formula, space group, functional, absorptive part ε_2 of the interband dielectric function averaged from 800 to 2500 nm
HfTa4Mn5, P4/mmm, r²SCAN, 14
Hf2Pd4Au3, C2/m, r²SCAN, 23
cerium tetraboride, P4/mbm, r²SCAN, 22
TaMoPt2, P4/mmm, r²SCAN, 39
La3Ge3Br2, C2/m, r²SCAN+rVV10, 9.4
CaY2Sb2, P4/mbm, r²SCAN+rVV10, 17
ScIrPtGa, Pmmm, r²SCAN, 20
Ag4Au3Zn4, Imm2, r²SCAN, 34